Calculated properties

[r2SCAN] B4PBiSb2 [R3m]: unit cell volume (hexagonal axes) = 409.7 Å³, number of formula units Z = 3
[PET-OMat-S (machine-learned potential)] MgRuSn [Pmmm]: unit cell volume = 62.33 Å³, number of atoms in the cell = 3, volume per atom = 20.78 Å³